Computed values

Q: What does r2SCAN+U give for Li4Fe5Sb3O16 (Cm, #8)?
A: The net spin moment with SOC is 5.00 μB per formula unit.

Task: estimate the r2SCAN+rVV10 result for RbV3Sb5 (P6/mmm, #191).
Answer: net spin moment with SOC 0.51 μB per formula unit

Q: What does DFT-r2SCAN give for Ti2Ni5Ir (Pbam, #55)?
A: The net spin moment with SOC is 0.32 μB per formula unit.

Task: estimate the r2SCAN+rVV10 result for Y5Sn2Bi2 (Cmce, #64).
Answer: net spin moment with SOC 0.99 μB per formula unit